First-principles data

With GFN1-xTB (tight binding), we obtain for BN (P-6m2) a cell volume V (Z = 2) of 37.04 Å³ and a volume per atom of 9.260 Å³.
With PBE+U, we obtain for VKCsF5 (C2/m) a cell volume V (32 atoms) of 583.7 Å³.
With PBEsol, we obtain for GeTeO4 (Cmmm) a unit cell volume of 142.2 Å³, a number of atoms in the cell of 12 and a volume per atom of 11.85 Å³.
With r2SCAN+rVV10, we obtain for Al3CsSb2Te2 (I-4m2) a unit cell volume (16 atoms) of 526.4 Å³ and a volume per atom of 32.90 Å³.
With PBEsol, we obtain for Cu6Y2B (Fm-3m) a volume of the unit cell (36 atoms) of 520.7 Å³.
Calculations on BiLa6SbS6 (Cm) with PBEsol yield a cell volume V of 913.4 Å³ and a number of formula units Z of 2.
Calculations on Ta4CN3 (R-3m) with CHGNet 0.3.0 (machine-learned potential) yield a volume of the conventional unit cell (hexagonal axes, Z = 3) of 263.9 Å³.
With PBEsol, we obtain for ZrHf2SiO8 (I-4) a unit cell volume of 252.5 Å³, a number of formula units Z of 2 and a volume per atom of 10.52 Å³.
Calculations on Mn2Mo3O8 (R3m) with r2SCAN+U+rVV10 yield a cell volume V (hexagonal axes) of 459.8 Å³ and a number of formula units Z of 3.
Calculations on CaNiSb2 (P4/nmm) with r2SCAN+rVV10 yield a unit cell volume (8 atoms) of 183.9 Å³.
Calculations on AgNi3 (Pmm2) with PBEsol yield a conventional cell volume (4 atoms) of 48.15 Å³.
With HISS, we obtain for Al7P2As5 (R3m) a unit cell volume (hexagonal axes, 42 atoms) of 922.3 Å³ and a volume per atom of 21.96 Å³.
Calculations on Li7Pt2As3 (P-3m1) with r2SCAN yield a cell volume of 172.9 Å³ and a number of atoms in the cell of 12.
Calculations on In4Zn4Sr3Ba (Pm) with r2SCAN yield a conventional cell volume of 328.3 Å³, a number of formula units Z of 1 and a volume per atom of 27.36 Å³.
Calculations on TaMn2Na3O6 (Fddd) with PBE+U yield a conventional cell volume (96 atoms) of 1147 Å³.
Calculations on TlPtTiLi (F-43m) with MACE-MPA-0 (machine-learned potential) yield a unit cell volume (16 atoms) of 262.4 Å³.